Calculated properties

r²SCANh run on KBa₇MgAl₁₂SbO₂₄ in R3m, No. 160 finished: conventional cell volume (hexagonal axes) = 2683 Å³, number of atoms in the cell = 138
r²SCANh run on Sn7GeO8(SO4)8 in P-1 finished: cell volume (56 atoms) = 716.8 Å³